Computed values

sodium zinc aluminum selenide (NaZn₂AlSe₄) (space group I4̄2m, #121) | r2SCAN+rVV10 | Zn 3d orbital occupancy per atom 10 | occupied Zn 3d band center relative to the valence band maximum -6.15 eV | Al 3p orbital occupancy per atom 1.7 | Se 4p orbital occupancy per atom 5.0 | occupied Se 4p band center relative to the valence band maximum -1.93 eV
intermetallic TiTa₂Rh (space group P4mm, #99) | r2SCAN | Ti 3d orbital occupancy per atom 2.8 | mean energy of the filled titanium 3d states measured from the Fermi level -1.71 eV | Ta 5d orbital occupancy per atom 4.0 | mean energy of the filled tantalum 5d states measured from the Fermi level -2.28 eV | Rh 4d orbital occupancy per atom 8.3 | mean energy of the filled rhodium 4d states measured from the Fermi level -3.43 eV
zinc iron tin fluoride (ZnFeSnF₆) (space group C2, #5) | r2SCAN+U | Zn 3d orbital occupancy per atom 10 | occupied Zn 3d band center relative to the valence band maximum -5.44 eV | Fe 3d orbital occupancy per atom 6.1 | occupied Fe 3d band center relative to the valence band maximum -3.24 eV | Sn 5s orbital occupancy per atom 1.9 | occupied Sn 5s band center relative to the valence band maximum -4.12 eV
intermetallic HfRh₂ (space group Cmmm, #65) | r2SCAN | Hf 5d orbital occupancy per atom 2.8 | mean energy of the filled hafnium 5d states measured from the Fermi level -2.83 eV | Rh 4d orbital occupancy per atom 8.3 | mean energy of the filled rhodium 4d states measured from the Fermi level -2.59 eV
intermetallic K₁₄Cd₉Tl₂₁ (space group P6̄2m, #189) | r2SCAN | Tl 6p orbital occupancy per atom 2.1 | mean energy of the filled thallium 6p states measured from the Fermi level -2.24 eV
ordered In₃.₅Ga₁.₅Sn (space group P2/m, #10) | r2SCAN | Ga 4p orbital occupancy per atom 2.1 | mean energy of the filled gallium 4p states measured from the Fermi level -3.57 eV | Sn 5s orbital occupancy per atom 1.4 | mean energy of the filled tin 5s states measured from the Fermi level -6.82 eV | Sn 5p orbital occupancy per atom 2.4 | mean energy of the filled tin 5p states measured from the Fermi level -3.14 eV
lanthanum scandium iridium antimonide (La₂ScIr₄Sb₃) (space group P4̄m2, #115) | r2SCAN | Ir 5d orbital occupancy per atom 8.2 | mean energy of the filled iridium 5d states measured from the Fermi level -2.93 eV | Sb 5s orbital occupancy per atom 1.5 | mean energy of the filled antimony 5s states measured from the Fermi level -10.66 eV | Sb 5p orbital occupancy per atom 3.4 | mean energy of the filled antimony 5p states measured from the Fermi level -4.35 eV
cerium tungsten carbide (Ce₂WC₂) (space group P4₂/mnm, #136) | r2SCAN | Ce 5d orbital occupancy per atom 2.3 | mean energy of the filled cerium 5d states measured from the Fermi level -2.60 eV | Ce 4f orbital occupancy per atom 1.1 | mean energy of the filled cerium 4f states measured from the Fermi level -0.69 eV | W 5d orbital occupancy per atom 4.6 | C 2p orbital occupancy per atom 3.1
dibarium ferrite (space group Imma, #74) | r2SCAN+U | Ba 5p orbital occupancy per atom 5.9 | occupied Ba 5p band center relative to the valence band maximum -10.85 eV | Fe 3d orbital occupancy per atom 5.8 | occupied Fe 3d band center relative to the valence band maximum -5.49 eV | O 2p orbital occupancy per atom 5.3 | occupied O 2p band center relative to the valence band maximum -2.29 eV
intermetallic La₂Au₃ZnGa₄ (space group P4̄m2, #115) | r2SCAN | La 5d orbital occupancy per atom 2.2 | mean energy of the filled lanthanum 5d states measured from the Fermi level -2.38 eV | La 4f orbital occupancy per atom 0.2 | mean energy of the filled lanthanum 4f states measured from the Fermi level -1.81 eV | Au 5d orbital occupancy per atom 9.5 | mean energy of the filled gold 5d states measured from the Fermi level -5.23 eV
potassium calcium aluminum fluoride (KCaAlF₆) (space group Imma, #74) | r2SCAN | K 3p orbital occupancy per atom 6.0 | occupied K 3p band center relative to the valence band maximum -9.30 eV | Al 3p orbital occupancy per atom 0.5 | occupied Al 3p band center relative to the valence band maximum -3.28 eV | F 2p orbital occupancy per atom 5.7 | occupied F 2p band center relative to the valence band maximum -1.52 eV
ScNbFe2 (space group Fm-3m) | r2SCAN | Sc 3d orbital occupancy per atom 2.0 | mean energy of the filled scandium 3d states measured from the Fermi level -2.00 eV | Nb 4d orbital occupancy per atom 4.4 | mean energy of the filled niobium 4d states measured from the Fermi level -2.15 eV | Fe 3d orbital occupancy per atom 6.9 | mean energy of the filled iron 3d states measured from the Fermi level -1.78 eV
intermetallic CoNi (space group Pmmn, #59) | r2SCAN | Co 3d orbital occupancy per atom 7.7 | mean energy of the filled cobalt 3d states measured from the Fermi level -2.93 eV | Ni 3d orbital occupancy per atom 8.8 | mean energy of the filled nickel 3d states measured from the Fermi level -2.54 eV
cesium neodymium telluride (CsNdTe₂) (space group R3̄m, #166) | r2SCAN+rVV10 | Cs 5p orbital occupancy per atom 6.0 | occupied Cs 5p band center relative to the valence band maximum -8.52 eV | Nd 5d orbital occupancy per atom 1.8 | Te 5s orbital occupancy per atom 1.7 | occupied Te 5s band center relative to the valence band maximum -10.01 eV | Te 5p orbital occupancy per atom 4.8
AgB₂CuF₈ (space group P3̄m1, #164) | r2SCAN | Ag 4d orbital occupancy per atom 10 | occupied Ag 4d band center relative to the valence band maximum -3.30 eV | Cu 3d orbital occupancy per atom 10 | occupied Cu 3d band center relative to the valence band maximum -0.25 eV | B 2p orbital occupancy per atom 0.8 | occupied B 2p band center relative to the valence band maximum -9.60 eV
strontium platinum phosphide (Sr₃Pt₂P₄) (space group C2/m, #12) | r2SCAN | Pt 5d orbital occupancy per atom 9.1 | mean energy of the filled platinum 5d states measured from the Fermi level -3.61 eV | P 3p orbital occupancy per atom 4.0 | mean energy of the filled phosphorus 3p states measured from the Fermi level -3.80 eV